Computed values

formula  symmetry  theory  remark  result
Y2MgRhO6  P21/c  r²SCAN  -  conventional cell volume 226.6 Å³; number of atoms in the cell 20; volume per atom 11.33 Å³
O<sub>8</sub>SrTiV<sub>2</sub>  P-3m1, #164  HSE  -  conventional cell volume 175.0 Å³; number of atoms in the cell 12; volume per atom 14.58 Å³
Au<sub>2</sub>BaCa<sub>2</sub>  Cmc2<sub>1</sub>, #36  PET-MAD-S 1.6 (machine-learned potential)  -  conventional cell volume (20 atoms) 626.8 Å³
Cl<sub>6</sub>InPbSc  P312, #149  LDA  doubtful: it relaxed to a cell whose proportions differ from the given one's by over 8%  conventional cell volume 252.9 Å³; number of atoms in the cell 9
Mn2RhO6  C2/m  r²SCAN+U  -  conventional cell volume 182.5 Å³; number of formula units Z 2
GaPdRhZn  F-43m, #216  mBEEF  -  conventional cell volume 217.0 Å³; number of atoms in the cell 16; volume per atom 13.56 Å³
α-quartz GeO2  P3221  GGA-PBE  -  conventional cell volume 129.3 Å³; number of formula units Z 3
hexagonal Na3Sb  P63/mmc  BEEF-vdW  -  conventional cell volume (Z = 2) 239.2 Å³; volume per atom 29.90 Å³
molybdenum triboride (MoB<sub>3</sub>)  C2/m, #12  r²SCAN  -  conventional cell volume (Z = 4) 136.2 Å³; volume per atom 8.514 Å³
Ge<sub>3</sub>PtSe<sub>3</sub>Te  P4/mmm, #123  GGA-PBEsol  -  conventional cell volume 167.2 Å³; number of atoms in the cell 8; volume per atom 20.90 Å³
Ca2HfZr3Ir4  C222  r²SCAN  -  conventional cell volume (20 atoms) 446.2 Å³; volume per atom 22.31 Å³
AgAuSr  Pnma, #62  GGA-PBEsol  -  conventional cell volume (Z = 4) 288.1 Å³; volume per atom 24.01 Å³